{"formula": "nickel sulfide Ni11S24", "sg": "P2/m", "xc": "r²SCAN", "remark": "metallic, and in good metals electrons carry most of the heat", "Debye-averaged speed of sound [km/s]": 4.10, "highest acoustic velocity v_max over all propagation directions [km/s]": 6.77, "slowest speed of sound in any crystal direction [km/s]": 3.39, "longitudinal acoustic impedance of the polycrystalline aggregate [MRayl]": 26.4, "κ_min (Cahill, 300 K) [W/m·K]": 1.04}